Calculated properties

r2SCAN with HSE06 band edges run on AgBiF4 [P4/mmm], O on F's site (remark: further charges may be stable) finished: zero-phonon line energy E_ZPL for capture of an electron by the defect with charge 0 = 2.11 eV, lattice relaxation energy for electron capture by the 0 charge state = 1.28 eV, average phonon energy ⟨ħω⟩ for electron trapping at a defect of charge 0 = 42 meV, Huang–Rhys factor (lower bound) for electron capture in the 0 charge state = 30.2, classical nonradiative multiphonon (NMP) barrier for electron capture in charge state 0 = 0.14 eV, emission peak energy for radiative electron capture in charge state 0 = 0.83 eV
r2SCAN run on NiCo3As4 [Pm] finished: net magnetic moment μ = 0.2 Bohr magnetons per atom
MACE-MPA-0 (machine-learned potential) run on GaAl2Pd3Zr3 [Amm2] (remark: doubtful: it relaxed to a cell whose proportions differ from the given one's by over 8%) finished: volume per atom = 18 Å³ per atom
HSE06 run on InCu2 [Cmcm], neutral O interstitial, 36-atom cell, Cu-rich (remark: doubtful: it includes the strain energy of another functional's geometry) finished: defect formation energy = -0.3 eV